Calculated properties

crystal & symmetry & system & functional & photoluminescence linewidth at 300 K for recombination of a conduction-band electron with the defect in charge state 0 [eV] \\
\hline
RbDyS₂ & R3̄m, #166 & magnesium replacing dysprosium (MgDy) & r²SCAN+rVV10 with HSE06 band edges & 0.50 \\